DFT results

| compound | symmetry | method | remark | result | measured |
|---|---|---|---|---|---|
| monoclinic Bi3AuS5 | C2/m, monoclinic | r2SCAN+rVV10 | - | distance to the convex hull 45 meV atom⁻¹; cohesive energy 3.32 eV/atom; mass density 7.24 g/cc; formation energy with SOC -0.239 eV/atom | - |
| orthorhombic NaAcTi2O6 | Imm2, orthorhombic | r2SCAN meta-GGA | - | distance to the convex hull 14 meV atom⁻¹; cohesive energy 6.42 eV/atom; mass density 6.16 g/cc; formation energy with SOC -3.313 eV/atom | - |
| orthorhombic Ga2SeS2 | Imm2, orthorhombic | r2SCAN meta-GGA | - | distance to the convex hull 15 meV atom⁻¹; cohesive energy 3.59 eV/atom; mass density 4.09 g/cc | - |
| orthorhombic CsLa2Ag3S5 | Cmcm, orthorhombic | r2SCAN+rVV10 | - | distance to the convex hull 0.0 meV atom⁻¹; cohesive energy 4.56 eV/atom; mass density 5.35 g/cc | - |
| RbNpPo2 | R-3m | r2SCAN+rVV10 | Three compounds that might be among its lowest competing phases, Np5Po3 (structure by analogy, space group P6_3/mcm, with 16 atoms in its primitive cell), Np3Po4 (structure by analogy, space group I-43d, with 14 atoms in its primitive cell) and Np2Po3 (structure by analogy, space group I-42d, with 40 atoms in its primitive cell), went uncalculated, so the energy above the hull may be too low | distance to the convex hull 0.0 meV atom⁻¹ | - |
| cubic Cs3BiSe3 | P2_13, cubic | r2SCAN+rVV10 | - | distance to the convex hull 0.0 meV atom⁻¹; cohesive energy 3.01 eV/atom; mass density 4.79 g/cc; formation energy with SOC -1.126 eV/atom | - |
| orthorhombic Sm2USe5 | Pnma, orthorhombic | r2SCAN+rVV10 | 4f levels left out | distance to the convex hull 0.0 meV atom⁻¹; mass density 7.75 g/cc; total magnetization excluding 4f moments 0.00 μB per formula unit; formation energy with SOC -1.950 eV/atom | - |
| hexagonal Na2S | P6_3/mmc, hexagonal | r2SCAN meta-GGA | - | distance to the convex hull 97 meV atom⁻¹; cohesive energy 2.88 eV/atom; mass density 2.15 g/cc | Na2S (Fm-3m): cohesive energy = 2.94 eV per atom (heats of formation); Na2S (cubic, Fm-3m): density = 1.856 g/cm³ (287 K) |
| hexagonal K2TiSi3O9 | P6_3/m, hexagonal | r2SCAN meta-GGA | - | distance to the convex hull 0.0 meV atom⁻¹; cohesive energy 6.03 eV/atom; mass density 2.97 g/cc | - |
| orthorhombic LaCrS3 | Pnma, orthorhombic | r2SCAN meta-GGA | - | distance to the convex hull 0.0 meV atom⁻¹; cohesive energy 5.06 eV/atom; mass density 4.81 g/cc | LaCrS3 (triclinic): density = 4.24 g/cm³ (single crystal, X-ray density) |
| triclinic Lu6CoBr10 | P-1, triclinic | r2SCAN+rVV10 | - | distance to the convex hull 7 meV atom⁻¹; cohesive energy 4.45 eV/atom; mass density 6.54 g/cc | - |
| orthorhombic Er2TeSe2 | Immm, orthorhombic | r2SCAN+rVV10 | 4f levels left out | distance to the convex hull 16 meV atom⁻¹; mass density 6.77 g/cc; formation energy with SOC -1.979 eV/atom | - |